Simulation summary

| compound | space group | theory | result |
|---|---|---|---|
| tetragonal HfZrTi₂O₈ | I4̄, no. 82 | MACE-MPA-0+D3(BJ) (machine-learned potential) | unit-cell volume 260.0 Å³; number of formula units Z 2; volume per atom 10.83 Å³ |
| rhombohedral CaCdC₂O₆ | R3̄, no. 148 | PET-OMAD-S (machine-learned potential) | unit-cell volume (hexagonal axes) 353.6 Å³; number of formula units Z 3 |
| alpha-V2O5 | Pmmn | PET-OMAD-S (machine-learned potential) | unit-cell volume 179.8 Å³; number of atoms in the cell 14 |
| PuF3 | P63/m | GGA-PBEsol | unit-cell volume (8 atoms) 120.1 Å³; volume per atom 15.01 Å³ |
| tetragonal germanium disulfide | P4₂/nmc, no. 137 | r²SCAN+rVV10 | unit-cell volume 133.0 Å³; number of formula units Z 2 |
| cubic RaPdP | P2₁3, no. 198 | GGA-PBEsol | unit-cell volume 289.9 Å³; number of formula units Z 4 |
| CdI2 | R-3m | r²SCAN+rVV10 | unit-cell volume (hexagonal axes) 646.1 Å³; number of atoms in the cell 18 |
| cubic Li3Bi | Fm-3m | PET-OMAD-S (machine-learned potential) | unit-cell volume 294.1 Å³; number of formula units Z 4 |
| ZrTiNbSb | I4/mmm | GGA-PBEsol | unit-cell volume 304.6 Å³; number of atoms in the cell 16 |
| cubic AgPb | Pm3̄m, no. 221 | PET-OMat-S (machine-learned potential) | unit-cell volume (2 atoms) 49.00 Å³ |
| 15R-zinc sulfide | R3m, no. 160 | PET-MAD-S 1.6 (machine-learned potential) | unit-cell volume (hexagonal axes) 588.1 Å³; number of formula units Z 15 |
| hexagonal titanium monoxide | P6̄m2, no. 187 | GGA-PBE | unit-cell volume (Z = 1) 19.62 Å³; volume per atom 9.810 Å³ |
| D019 MoIr₃ | - | r²SCAN+SOC | unit-cell volume 115.0 Å³; number of formula units Z 2; volume per atom 14.38 Å³ |
| orthorhombic Ga₁₀N₈AsP | C222, no. 21 | PET-MAD-S 1.6 (machine-learned potential) | unit-cell volume 520.0 Å³; number of atoms in the cell 40 |
| Pb2SnTiO6 | P4mm | GGA-PBE | unit-cell volume 138.7 Å³; number of atoms in the cell 10 |
| ZrVN2 | P-6 | optB86b-vdW | unit-cell volume 133.5 Å³; number of atoms in the cell 12 |
| tetragonal dimanganese boride | I4/mcm, no. 140 | GGA-PBEsol | unit-cell volume 102.7 Å³; number of formula units Z 4 |
| Ca2BiInS5 | Cmc21 | r²SCAN+rVV10 | unit-cell volume (36 atoms) 835.3 Å³ |
| Sr3Co4Ga4 | I-43m | r²SCAN | unit-cell volume (22 atoms) 437.6 Å³ |
| triclinic C₂₈H₂₄N₂O₄S₄ | P1̄, no. 2 | r²SCAN+rVV10 | unit-cell volume 617.1 Å³; number of atoms in the cell 62 |
| SrCa2P2 | P-3m1 | r²SCAN | unit-cell volume (Z = 1) 143.7 Å³; volume per atom 28.74 Å³ |
| monoclinic Fe₆CoNi₂Pd₃ | C2/m, no. 12 | EAM (force field) | unit-cell volume 300.3 Å³; number of formula units Z 2; volume per atom 12.51 Å³ |
| monoclinic LaPdPt₃Al₃ | P2/m, no. 10 | r²SCAN | unit-cell volume 283.1 Å³; number of atoms in the cell 16 |
| monoclinic Na₅LuW₄O₁₆ | C2/m, no. 12 | r²SCAN | unit-cell volume (Z = 2) 758.7 Å³ |
| rhombohedral Hf₂Ti₃Rh | R3̄m, no. 166 | SevenNet-l3i5 (machine-learned potential) | unit-cell volume (hexagonal axes, Z = 3) 326.8 Å³; volume per atom 18.15 Å³ |
| monoclinic KCuPdSe₅ | P2₁/m, no. 11 | r²SCAN+rVV10 | unit-cell volume (16 atoms) 385.4 Å³; volume per atom 24.09 Å³ |
| rhombohedral copper indium sulfide | R3m, no. 160 | r²SCAN+D4 | unit-cell volume (hexagonal axes) 251.8 Å³; number of atoms in the cell 12 |
| hexagonal ZnSiO₂ | P6̄m2, no. 187 | r²SCAN | unit-cell volume 272.8 Å³; number of formula units Z 4 |
| monoclinic SnSi₁₁ | C2, no. 5 | r²SCAN | unit-cell volume (Z = 2) 507.0 Å³; volume per atom 21.13 Å³ |
| tetragonal Dy₂Pd₂Pb | P4/mbm, no. 127 | r²SCAN | unit-cell volume 221.3 Å³; number of atoms in the cell 10; volume per atom 22.13 Å³ |
| NbO(SeO3)F | Pca21 | r²SCAN+rVV10 | unit-cell volume 388.1 Å³; number of atoms in the cell 28 |
| trigonal ScC₃Bi₄ | P3m1, no. 156 | r²SCAN+rVV10 | unit-cell volume (16 atoms) 375.0 Å³ |